DFT results

| formula | symmetry | case | functional | theoretical largest spacing between adjacent energy levels near the Fermi level [eV] | theoretical gap between the highest occupied and lowest unoccupied levels [eV] |
|---|---|---|---|---|---|
| AuRbF$_6$ | R$\bar{3}$ | neutral F$_{i}$ center, supercell size: 24 atoms | GW (G₀W₀@r2SCAN) | 5.138 | 5.138 |